Task: estimate the GGA-PBEsol result for MnNi2PtW2 (P4mm, tetragonal) (remark: not the ground state).
Answer: unit cell volume (6 atoms) 78.56 Å³

Q: What does r²SCAN give for La2RuSr (R-3m, rhombohedral)?
A: The unit cell volume (hexagonal axes, 12 atoms) is 462.6 Å³ and the volume per atom is 38.55 Å³.

Q: What does vdW-DF-cx give for zinc-blende SiSn?
A: The unit cell volume is 219.1 Å³ and the number of formula units Z is 4.

Q: What does GGA-PBE give for GeO8Pb2Si (Pm, monoclinic)?
A: The unit cell volume is 139.8 Å³ and the number of formula units Z is 1.

Task: estimate the PET-OMat-S (machine-learned potential) result for Mg2Te3Zn (Cc, monoclinic).
Answer: unit cell volume (24 atoms) 788.9 Å³

Q: What does PET-OMat-S (machine-learned potential) give for Ga4AlSb4As (Imm2)?
A: The unit cell volume is 575.9 Å³ and the number of formula units Z is 2.

Q: What does r²SCAN give for magnesium silicide (Fm-3m, cubic)?
A: The unit cell volume is 255.0 Å³ and the number of atoms in the cell is 12.

Q: What does r2SCAN+rVV10 give for Au15GdSe16 (P2/m, monoclinic)?
A: The unit cell volume (32 atoms) is 762.6 Å³ and the volume per atom is 23.83 Å³.

Task: estimate the r²SCAN result for Al2Ca3Te6 (R3, rhombohedral).
Answer: unit cell volume (hexagonal axes, 33 atoms) 1268 Å³

Task: estimate the r²SCAN result for Ta2PdPt9 (P4/mmm).
Answer: unit cell volume 186.0 Å³, number of atoms in the cell 12 and volume per atom 15.50 Å³

Q: What does PET-OMAD-S+D3(BJ) (machine-learned potential) give for C5H6O2 (P2_1/c, monoclinic)?
A: The unit cell volume is 879.6 Å³ and the number of formula units Z is 8.

Task: estimate the PBE+rVV10L result for 4H hexagonal silver.
Answer: unit cell volume 69.64 Å³, number of atoms in the cell 4 and volume per atom 17.41 Å³

Q: What does r²SCAN give for Cs2Se2SnTe2Zn (C2, monoclinic)?
A: The unit cell volume is 579.4 Å³ and the number of atoms in the cell is 16.

Task: estimate the r2SCAN+U result for murdochite-type Mg6MnO8.
Answer: unit cell volume (60 atoms) 585.6 Å³ and volume per atom 9.760 Å³

Q: What does r²SCAN give for CaF8Na2Sr (Imm2, orthorhombic)?
A: The unit cell volume is 335.5 Å³, the number of formula units Z is 2 and the volume per atom is 13.98 Å³.

Q: What does MACE-MPA-0 (machine-learned potential) give for Re3MoO12 (Im-3m)?
A: The unit cell volume (Z = 2) is 441.5 Å³.

Q: What does PET-OMat-S (machine-learned potential) give for CsCu2PRbSb (P-3m1, trigonal)?
A: The unit cell volume is 355.9 Å³ and the number of formula units Z is 2.

Q: What does GGA-PBEsol give for FeGaRh2 (P4/mmm, tetragonal)?
A: The unit cell volume is 52.71 Å³ and the number of formula units Z is 1.

Q: What does r2SCAN+rVV10 give for AsTc2V (Fm-3m, cubic)?
A: The unit cell volume is 216.3 Å³ and the number of formula units Z is 4.

Task: estimate the r²SCAN result for BeTe (P42/mnm).
Answer: unit cell volume (8 atoms) 190.1 Å³ and volume per atom 23.76 Å³

Task: estimate the N12 result for CsF4PdRb (Pmmm, orthorhombic).
Answer: unit cell volume 160.1 Å³ and number of atoms in the cell 7

Q: What does HSEsol give for triclinic zinc molybdate?
A: The unit cell volume (Z = 6) is 509.4 Å³ and the volume per atom is 14.15 Å³.

Task: estimate the r2SCAN+U result for Cl4CoCu2 (I-42m, tetragonal).
Answer: unit cell volume (Z = 2) 301.4 Å³

Task: estimate the r²SCAN result for La5Sc (P-62m, hexagonal).
Answer: unit cell volume 213.8 Å³ and number of formula units Z 1